compound	space group	functional	result
AuBr3	P2_1/c, monoclinic	GW (G₀W₀@r2SCAN)	calculated bandgap energy 1.82 eV
Be2Si2BAs5	I-42d, tetragonal	hybrid DFT (HSE06)	calculated direct gap Eg^dir 1.48 eV; calculated Eg (with SOC) 1.38 eV